Computed values

r2SCAN run on rhombohedral AlIn6Sb7 [R3], neutral Sb self-interstitial (Sb_i), 42-site supercell finished: maximum change in position of a host atom = 1.459 Å
r2SCAN run on trigonal Ti2ZrN3 [P-3m1], neutral H interstitial (H_i), 48-site supercell finished: maximum change in position of a host atom = 0.132 Å